First-principles data

Q: What does Boltzmann equation in PET-MAD, on a structure that the potential relaxed and DFT didn't give for monoclinic Co₄ZnGa₁₁ (space group P2/m, No. 10) (temperature: 300) (remark: without scattering by electrons; metallic, and in good metals electrons carry most of the heat; the lattice part leaves out scattering by electrons, so may be too high)?
A: The κL along b at 300 K (BTE, MLIP) is 2.78 W/(m·K) and the κph ∥ c (300 K, BTE, ML potential) is 3.59 W/(m·K).